When an O vacancy defect in Rb2K2OI2 in I4/mmm is calculated with r2SCAN+rVV10 with HSE06 band edges (remark: further charges may be stable), the 0–0 transition energy for electron capture starting from charge state +2 is 1.99 eV, the relaxation energy E_rel (electron capture, initial charge +2) is 0.50 eV, the ⟨ħω⟩ (e⁻ capture, initial q = +2) is 16 meV, the lower bound to the Huang-Rhys S factor for electron capture at a centre in charge state +2 is 31.8, the classical barrier for electron capture by multiphonon emission at a center of charge +2 is 1.12 eV and the PL peak position for radiative electron capture by the +2 charge state is 1.49 eV.
When an O vacancy defect in orthorhombic-I HfO2 in Pbca (8c position, (x, y, z) = (0.0, 0.02, 0.74)) is calculated with DD-RSH-CAM (remark: further charges may be stable), the ZPL energy for hole capture by the +1 charge state is 4.57 eV, the relaxation energy E_rel (hole capture, initial charge +1) is 1.35 eV, the average phonon energy for hole capture in charge state +1 is 50 meV, the lower limit on the Huang–Rhys factor for hole capture by a center of charge +1 is 27.0, the classical barrier ΔE_b for non-radiative hole capture in the +1 charge state is 1.92 eV and the emission peak energy for radiative hole capture in charge state +1 is 3.22 eV.
When interstitial Zn in 4H-ZnS in P63mc is calculated with DD-RSH-CAM (remark: further charges may be stable), the ZPL energy for hole capture by the +1 charge state is 2.86 eV, the relaxation energy E_rel (hole capture, initial charge +1) is 0.79 eV, the emission peak energy for radiative hole capture in charge state +1 is 2.06 eV and the photoluminescence linewidth at 300 K for recombination of a valence-band hole with the defect in charge state +1 is 0.50 eV.
When O-site N in weberite Ca2Sb2O7 (Wyckoff 4e, x = 0, y = 0.25, z = 0.85) is calculated with r2SCAN with HSE06 band edges, the 0–0 transition energy for electron capture starting from charge state 0 is 2.00 eV.
When In-site Fe in tetragonal AgInS2 is calculated with DD-RSH-CAM, the ZPL energy for hole capture by the -1 charge state is 1.29 eV, the relaxation energy E_rel (hole capture, initial charge -1) is 0.35 eV, the average phonon energy for hole capture in charge state -1 is 40 meV and the emission peak energy for radiative hole capture in charge state -1 is 0.94 eV.
We ran r2SCAN with HSE06 band edges on a F vacancy defect in Y(CN2)F in P2_1/m and found that its ZPL energy for hole capture by the 0 charge state is 3.75 eV, its relaxation energy E_rel (hole capture, initial charge 0) is 1.19 eV, its average phonon energy for hole capture in charge state 0 is 47 meV, its lower limit on the Huang–Rhys factor for hole capture by a center of charge 0 is 25.2, its classical barrier ΔE_b for non-radiative hole capture in the 0 charge state is 1.38 eV and its emission peak energy for radiative hole capture in charge state 0 is 2.56 eV.
We ran r2SCAN with HSE06 band edges on interstitial N in Mg2InPN4 in Pmn21 and found that its 0–0 transition energy for electron capture starting from charge state +1 is 2.09 eV, its relaxation energy E_rel (electron capture, initial charge +1) is 1.20 eV, its PL peak position for radiative electron capture by the +1 charge state is 0.89 eV and its emission linewidth at 300 K for electron capture by the +1 charge state is 0.83 eV.
When Si vacancy in Be2GeSiP4 in I-4 is calculated with r2SCAN with HSE06 band edges, the 0–0 transition energy for electron capture starting from charge state +1 is 1.05 eV, the relaxation energy E_rel (electron capture, initial charge +1) is 0.37 eV, the ⟨ħω⟩ (e⁻ capture, initial q = +1) is 31 meV, the lower bound to the Huang-Rhys S factor for electron capture at a centre in charge state +1 is 11.8, the classical barrier for electron capture by multiphonon emission at a center of charge +1 is 0.32 eV and the PL peak position for radiative electron capture by the +1 charge state is 0.68 eV.
We ran r2SCAN+rVV10 with HSE06 band edges on Sn-site Co in calcium tin arsenide Ca5Sn2As6 in Pbam and found that its ZPL energy for hole capture by the -2 charge state is 0.44 eV, its relaxation energy E_rel (hole capture, initial charge -2) is 0.20 eV, its average phonon energy for hole capture in charge state -2 is 22 meV, its lower limit on the Huang–Rhys factor for hole capture by a center of charge -2 is 9.1 and its classical barrier ΔE_b for non-radiative hole capture in the -2 charge state is 0.08 eV.
When an In vacancy defect in yttrium indium oxide Y3InO6 in R-3 (Wyckoff site 3b, x = 0, y = 0, z = 0.5) is calculated with r2SCAN with HSE06 band edges, the 0–0 transition energy for electron capture starting from charge state -2 is 3.25 eV, the relaxation energy E_rel (electron capture, initial charge -2) is 1.13 eV, the ⟨ħω⟩ (e⁻ capture, initial q = -2) is 48 meV, the lower bound to the Huang-Rhys S factor for electron capture at a centre in charge state -2 is 23.4, the classical barrier for electron capture by multiphonon emission at a center of charge -2 is 0.99 eV and the PL peak position for radiative electron capture by the -2 charge state is 2.12 eV.
When interstitial Te in barium calcium telluride Ba2CaTe3 in P-3m1 is calculated with r2SCAN+rVV10 with HSE06 band edges, the 0–0 transition energy for electron capture starting from charge state +1 is 1.97 eV, the relaxation energy E_rel (electron capture, initial charge +1) is 0.28 eV, the ⟨ħω⟩ (e⁻ capture, initial q = +1) is 17 meV, the lower bound to the Huang-Rhys S factor for electron capture at a centre in charge state +1 is 17.1, the classical barrier for electron capture by multiphonon emission at a center of charge +1 is 2.53 eV and the PL peak position for radiative electron capture by the +1 charge state is 1.69 eV.
When interstitial Se in Sc2SeS2 in Immm is calculated with r2SCAN with HSE06 band edges (remark: further charges may be stable), the 0–0 transition energy for electron capture starting from charge state +3 is 1.84 eV, the relaxation energy E_rel (electron capture, initial charge +3) is 0.40 eV, the ⟨ħω⟩ (e⁻ capture, initial q = +3) is 29 meV, the lower bound to the Huang-Rhys S factor for electron capture at a centre in charge state +3 is 13.9, the classical barrier for electron capture by multiphonon emission at a center of charge +3 is 1.29 eV and the PL peak position for radiative electron capture by the +3 charge state is 1.44 eV.